formula & space group & system & theory & remark & result \\
\hline
Cu2MoSe4 & I-42m & electrons & r²SCAN + spin-orbit coupling & The undoped crystal's own electrons and holes change the coefficient by 10 μV/K or more up to 10¹⁹ per cm³ at 900 K, and the second set's often at heavier doping and lower temperature too. Those values hang on the gap, and on giving electrons and holes the same relaxation time. r2SCAN usually makes a gap too narrow. HSE06 gives these bands a gap of 1.51 eV & peak τ-scaled power factor σS²/τ at 300 K 13 ×10¹⁰ W/(m K² s); peak τ-scaled power factor σS²/τ at 600 K 28 ×10¹⁰ W/(m K² s); peak τ-scaled power factor σS²/τ at 900 K 34 ×10¹⁰ W/(m K² s) \\
Mg2AgGaAl & P21/m & - & r2SCAN & metallic, and in good metals electrons carry most of the heat & bulk-to-shear modulus ratio 3.45; speed of sound (longitudinal) 4.42 km s⁻¹; transverse elastic wave velocity vt 2.02 km s⁻¹; vm 2.28 km s⁻¹; characteristic Debye temperature Θ 255 K; κL,min 0.66 W m⁻¹ K⁻¹ \\
MgMn5O8 & I-4m2 & - & r²SCAN+U shifted to the HSE06 gap & - & long-wavelength refractive index 2.09; high-frequency dielectric constant ε∞ 4.38; refractive index at a wavelength of 589 nm 2.18; long-wavelength Δn 0.310; Δn(589 nm) 0.344; Abbe number 13 \\
Cs5Fe3O6 & P212121 & - & r²SCAN+U & - & average volume of cesium atoms by Bader partitioning 34.8 Å³; average volume of iron atoms by Bader partitioning 14.0 Å³; average volume of oxygen atoms by Bader partitioning 17.9 Å³ \\
Cu2TiTe3 & C2/m & N incorporated on the Te sublattice, site 4i at 0.09 0 0.83, in the growth that favours it most & r²SCAN with HSE06 band edges & - & E_form (EF at midgap) 1.86 eV \\
KBiSe2 & R-3m & - & HSE06 + spin-orbit coupling & - & S (undoped, τ ∝ 1/DOS, 900 K) -591 μV K⁻¹ \\
Sc3IrGa2AlGe2 & Amm2 & - & r2SCAN & - & average volume per atom 17.4 Å3/atom \\
Ta7Mo & P4/mmm & +1% biaxial strain in the (001) plane & r2SCAN & - & unit-cell parameter a 4.688 Å; unit cell dimension c 6.503 Å; density 15.83 g/cm^3; ⟨dNN⟩ 2.843 Å; shortest Ta–neighbor distance in the first coordination shell 2.833 Å; first-shell Ta bond distance (max.) 3.323 Å \\
Sc2HfCu & P4/mmm & +0.5% uniaxial strain along [001] & r2SCAN & - & average volume per atom 20.1 Å3/atom \\
CsTlSnO3 & C2/c & - & r2SCAN & - & energy above hull (E_hull) 99 meV atom⁻¹; cohesive energy of the solid 3.85 eV/atom; density 6.30 g/cm^3; formation energy per atom including spin-orbit coupling -1.395 eV/atom \\
Y2ScAgO & P4/mmm & - & r2SCAN & - & optical absorption per unit volume of a small spherical particle in water between 400 and 700 nm 24 μm²/μm³; optical absorption per unit volume of a small spherical particle in water between 700 and 1350 nm 6.5 μm²/μm³ \\
Pd2TiIn & P4/mmm & - & r2SCAN & - & compression modulus 142 GPa \\